Simulation summary

DFT (PBE) predicts that HfZrGe2O8 (space group I-4m2) has a volume of the unit cell of 287.2 Å³ and a number of atoms in the cell of 24.

Stillinger-Weber (force field) predicts that CdZnSeTe (space group P3m1) has a volume of the unit cell of 112.3 Å³ and a number of formula units Z of 1.

r²SCAN+U predicts that BaMn₂VO₄(AsO₄) (space group I-42d) has a volume of the unit cell (Z = 8) of 1376 Å³ and a volume per atom of 13.23 Å³.

PET-OMat-S (machine-learned potential) predicts that WAg2Cu (space group P4/mmm) has a volume of the unit cell (Z = 1) of 62.45 Å³ and a volume per atom of 15.61 Å³.

DFT (PBEsol) predicts that Mg₄MnSe₂Te₃ (space group Imm2) (remark: not the ground state) has a volume of the unit cell of 594.1 Å³, a number of atoms in the cell of 20 and a volume per atom of 29.70 Å³.

DFT (r2SCAN) predicts that Sc₆Ge₂AsS₃ (space group C2/m) has a volume of the unit cell (24 atoms) of 465.4 Å³ and a volume per atom of 19.39 Å³.

DFT (PBE) gives Ta3Nb3CN5 (space group Pm) a volume of the unit cell (12 atoms) of 139.8 Å³.

r²SCAN+rVV10 predicts that CaLaBi (space group I4/mmm) has a volume of the unit cell (12 atoms) of 397.4 Å³.

r²SCAN+rVV10 gives the Zr-Ni-Bi compound ZrNiBi (space group Pmma) a volume of the unit cell of 132.6 Å³ and a number of atoms in the cell of 6.

rVV10 gives rhodium manganese nickel selenide (RhMnNi₂Se₈) (space group C2/m) (remark: not the ground state) a volume of the unit cell (Z = 2) of 478.8 Å³ and a volume per atom of 19.95 Å³.

rMS-RPBEl gives the Ag-Ni-Al compound AgNi₃Al₄ (space group P4/mmm) a volume of the unit cell of 103.5 Å³, a number of atoms in the cell of 8 and a volume per atom of 12.94 Å³.

DFT (r2SCAN) gives strontium yttrium telluride (SrY₃Te₄) (space group Pm-3m) a volume of the unit cell of 246.6 Å³, a number of formula units Z of 1 and a volume per atom of 30.83 Å³.

DFT (r2SCAN) predicts that the Mo-Ru-Ga compound MoRu₄Ga₃ (space group I4/mmm) has a volume of the unit cell of 220.5 Å³ and a number of atoms in the cell of 16.

MACE-MPA-0 (machine-learned potential) predicts that SrCaNb2O6 (space group P4/mmm) has a volume of the unit cell of 133.7 Å³, a number of formula units Z of 1 and a volume per atom of 13.37 Å³.

DFT (PBEsol) predicts that the Ta-Ir-Ni compound Ta₂IrNi₈ (space group C2/m) has a volume of the unit cell (22 atoms) of 262.0 Å³ and a volume per atom of 11.91 Å³.

MACE-MPA-0 (machine-learned potential) predicts that gadolinium hafnium oxide (Gd₃HfO) (space group P-4m2) has a volume of the unit cell (5 atoms) of 115.7 Å³ and a volume per atom of 23.14 Å³.

DFT (r2SCAN) gives Pb₂Ge₂STe₃ (space group R3m) a volume of the unit cell (hexagonal axes) of 712.4 Å³ and a number of formula units Z of 3.

DFT (r2SCAN) gives lutetium scandium zinc nitride (LuSc₂ZnN) (space group P4/mmm) a volume of the unit cell of 88.91 Å³ and a number of formula units Z of 1.

PET-MAD-S 1.6 (machine-learned potential) predicts that In3Al2SbAs4 (space group R3m) has a volume of the unit cell (hexagonal axes) of 818.7 Å³ and a number of formula units Z of 3.

DFT (LDA) predicts that YAgSi (space group P-62m) has a volume of the unit cell (9 atoms) of 169.1 Å³.

DFT (LDA) predicts that In₂SbGaAlAs₅ (space group Cm) has a volume of the unit cell of 517.4 Å³ and a number of formula units Z of 2.

PET-OMat-S (machine-learned potential) gives the Ni-Cu compound NiCu₈ (space group I4/mmm) a volume of the unit cell of 209.6 Å³ and a number of atoms in the cell of 18.

DFT (r2SCAN) predicts that magnesium cadmium platinum oxide (MgCdPtO₄) (space group Cc) has a volume of the unit cell (84 atoms) of 1024 Å³.

DFT (PBEsol) predicts that the Ir-Pt-Co-Cu compound IrPtCo₂Cu₂ (space group P3m1) has a volume of the unit cell (12 atoms) of 149.2 Å³ and a volume per atom of 12.44 Å³.